Computed values

Cs2Li2B2P4O15 in P-1, No. 2; DFT (r2SCAN); unit cell volume (Z = 2): 688.5 Å³
Cs4AgAuPAs in Cm, No. 8; DFT (r2SCAN); conventional cell volume: 574.2 Å³; number of formula units Z: 2
Ga2Al8P4Sb5As in C2, No. 5; DFT (r2SCAN); volume of the conventional unit cell (40 atoms): 995.8 Å³
Mn2HF3 in P-421m, No. 113; r2SCAN+U; unit cell volume: 301.0 Å³; number of formula units Z: 4